Computed values

- FeIrSi2 (P4/mmm, tetragonal): MACE-MPA-0 (machine-learned potential) (remark: doubtful: it relaxed to a cell whose proportions differ from the given one's by over 8%) shear modulus (Hill average) 55.43 GPa, Young's modulus (Hill average) 156.6 GPa, elastic constant C11 398.9 GPa, elastic constant C12 247.9 GPa, elastic constant C13 272.2 GPa, elastic constant C33 325.2 GPa
- ScZrNi4Al2 (P-6m2, hexagonal): PET-OMat-S (machine-learned potential) shear modulus (Hill average) 56.65 GPa, Young's modulus (Hill average) 148.7 GPa, elastic constant C11 220.1 GPa, elastic constant C12 103.4 GPa, elastic constant C13 85.73 GPa, elastic constant C33 203.9 GPa
- CsRbAuCl (R3m, rhombohedral): PET-OMAD-S (machine-learned potential) shear modulus (Hill average) 5.61 GPa, Young's modulus (Hill average) 14.66 GPa, elastic constant C11 19.35 GPa, elastic constant C12 6.63 GPa, elastic constant C13 10.88 GPa, elastic constant C33 19.75 GPa
- Li2AuAs (Cmcm, orthorhombic): PBEsol shear modulus (Hill average) 22.38 GPa, Young's modulus (Hill average) 57.41 GPa, Poisson's ratio (Hill average) 0.283, longitudinal speed of sound in a polycrystal 3.252 km/s, transverse speed of sound in a polycrystal 1.790 km/s, elastic Debye temperature 231.1 K
- NiCo5 (P2/m, monoclinic): EAM (force field) shear modulus (Hill average) 64.85 GPa, Young's modulus (Hill average) 173.4 GPa, Poisson's ratio (Hill average) 0.337, longitudinal speed of sound in a polycrystal 5.481 km/s, transverse speed of sound in a polycrystal 2.716 km/s, elastic Debye temperature 406.6 K
- LiCu2VSe4 (P-42m, tetragonal): PBEsol shear modulus (Hill average) 10.43 GPa, Young's modulus (Hill average) 27.34 GPa, elastic constant C11 71.09 GPa, elastic constant C12 15.49 GPa, elastic constant C13 6.75 GPa
- ZnPb2S2Se (C2), on the lattice of ZnHg2S2Se: PET-OMAD-S (machine-learned potential) shear modulus (Hill average) 20.81 GPa, Young's modulus (Hill average) 55.82 GPa, Poisson's ratio (Hill average) 0.341, longitudinal speed of sound in a polycrystal 3.341 km/s, transverse speed of sound in a polycrystal 1.640 km/s, elastic Debye temperature 194.8 K
- Zr5ScFe4Cu2 (I4/mmm): SevenNet-0 (machine-learned potential) shear modulus (Hill average) 10.64 GPa, Young's modulus (Hill average) 31.12 GPa, highest zone-centre vibration of the computed cell 234.0 cm⁻¹, energy of mixing from Sc3Fe2Cu and Zr3Fe2Cu in the P4/mmm structure -10.76 meV/atom, Poisson's ratio (Hill average) 0.462
- BaLaZn2Sb2 (P-3m1, trigonal): PET-MAD-S 1.6 (machine-learned potential) shear modulus (Hill average) 28.23 GPa, Young's modulus (Hill average) 70.81 GPa, elastic constant C11 91.97 GPa, elastic constant C12 26.30 GPa, elastic constant C13 31.78 GPa, elastic constant C33 70.20 GPa
- MnNi6Mg (P-6m2, hexagonal): PET-OMat-S (machine-learned potential) shear modulus (Hill average) 68.33 GPa, Young's modulus (Hill average) 177.4 GPa, elastic constant C11 243.2 GPa, elastic constant C12 112.4 GPa, elastic constant C13 78.86 GPa, elastic constant C33 291.6 GPa
- Ta2RhNiCu2Al2 (P-4m2): PET-OMat-S (machine-learned potential) shear modulus (Hill average) 49.67 GPa, Young's modulus (Hill average) 136.3 GPa, elastic constant C11 261.3 GPa, elastic constant C12 105.6 GPa, elastic constant C13 163.6 GPa, elastic constant C33 212.3 GPa
- MgCu2SiSTe3 (Cm): MACE-MPA-0 (machine-learned potential) shear modulus (Hill average) 18.07 GPa, Young's modulus (Hill average) 48.24 GPa, Poisson's ratio (Hill average) 0.335, longitudinal speed of sound in a polycrystal 3.923 km/s, transverse speed of sound in a polycrystal 1.953 km/s, elastic Debye temperature 220.1 K
- LiMgPtP (F-43m): PET-MAD-S 1.6 (machine-learned potential) shear modulus (Hill average) 5.72 GPa, Young's modulus (Hill average) 16.81 GPa, elastic constant C11 94.85 GPa, elastic constant C12 90.34 GPa, elastic constant C44 10.47 GPa, Poisson's ratio (Hill average) 0.469
- Mg2HgZnS4 (R3m): PET-MAD-S 1.6 (machine-learned potential) shear modulus (Hill average) 20.18 GPa, Young's modulus (Hill average) 54.48 GPa, elastic constant C11 92.12 GPa, elastic constant C12 45.88 GPa, elastic constant C13 40.90 GPa, elastic constant C33 105.0 GPa
- Ta2Co3Ru3 (Fmmm): SevenNet-0 (machine-learned potential) shear modulus (Hill average) 52.97 GPa, Young's modulus (Hill average) 147.8 GPa, highest zone-centre vibration of the computed cell 227.6 cm⁻¹, energy of mixing from TaCo3 and TaRu3 in the Pm-3m structure 42.71 meV/atom, Poisson's ratio (Hill average) 0.395, longitudinal speed of sound in a polycrystal 4.866 km/s
- Na8Se3O (Pm-3m, cubic): PET-OMAD-S (machine-learned potential) shear modulus (Hill average) 13.43 GPa, Young's modulus (Hill average) 34.53 GPa, highest zone-centre vibration of the computed cell 249.3 cm⁻¹, Poisson's ratio (Hill average) 0.285, longitudinal speed of sound in a polycrystal 4.106 km/s, transverse speed of sound in a polycrystal 2.250 km/s
- Pb2YNbO6 (C2/m, monoclinic): MACE-MPA-0 (machine-learned potential) shear modulus (Hill average) 52.35 GPa, Young's modulus (Hill average) 138.5 GPa, Poisson's ratio (Hill average) 0.323, longitudinal speed of sound in a polycrystal 5.090 km/s, transverse speed of sound in a polycrystal 2.602 km/s, elastic Debye temperature 352.9 K
- MgZnHg4S5Se (Cm, monoclinic): PBEsol shear modulus (Hill average) 17.44 GPa, Young's modulus (Hill average) 47.67 GPa, highest zone-centre vibration of the computed cell 345.1 cm⁻¹, energy of mixing from MgZn5S5Se and MgHg5S5Se in the Cm structure 3.585 meV/atom, Poisson's ratio (Hill average) 0.367, longitudinal speed of sound in a polycrystal 3.582 km/s
- Zr2RuPtGe2 (Pmc2_1, orthorhombic): PET-OMat-S (machine-learned potential) shear modulus (Hill average) 72.79 GPa, Young's modulus (Hill average) 190.2 GPa, highest zone-centre vibration of the computed cell 261.9 cm⁻¹, energy of mixing from ZrRuGe and ZrPtGe in the Pnma structure 4.961 meV/atom, Poisson's ratio (Hill average) 0.306, longitudinal speed of sound in a polycrystal 5.095 km/s
- Pt2AgIrCu4Al12 (Cm, monoclinic): SevenNet-l3i5 (machine-learned potential) shear modulus (Hill average) 25.90 GPa, Young's modulus (Hill average) 72.15 GPa, highest zone-centre vibration of the computed cell 370.7 cm⁻¹, energy of mixing from PtAgCu2Al6 and PtIrCu2Al6 in the P3m1 structure -5.655 meV/atom, Poisson's ratio (Hill average) 0.393, longitudinal speed of sound in a polycrystal 4.695 km/s
- HfTa2VC3 (R3m): SevenNet-0 (machine-learned potential) shear modulus (Hill average) 86.92 GPa, Young's modulus (Hill average) 231.7 GPa, elastic constant C11 362.6 GPa, elastic constant C12 181.7 GPa, elastic constant C13 172.7 GPa, elastic constant C33 307.7 GPa
- BaMn2Al9 (P6/mmm, hexagonal): r2SCAN (remark: doubtful) shear modulus (Hill average) 53.79 GPa, Young's modulus (Hill average) 128.9 GPa, elastic constant C11 141.0 GPa, elastic constant C12 51.98 GPa, elastic constant C13 31.19 GPa, elastic constant C33 131.9 GPa
- Cu2SnS2Te (Imm2): PET-OMAD-S (machine-learned potential) shear modulus (Hill average) 23.75 GPa, Young's modulus (Hill average) 63.52 GPa, Poisson's ratio (Hill average) 0.337, longitudinal speed of sound in a polycrystal 4.183 km/s, transverse speed of sound in a polycrystal 2.074 km/s, elastic Debye temperature 247.6 K
- Ni5TlAs (P4/mmm, tetragonal): PET-OMat-S (machine-learned potential) shear modulus (Hill average) 48.22 GPa, Young's modulus (Hill average) 130.5 GPa, elastic constant C11 196.5 GPa, elastic constant C12 126.7 GPa, elastic constant C13 122.0 GPa, elastic constant C33 203.7 GPa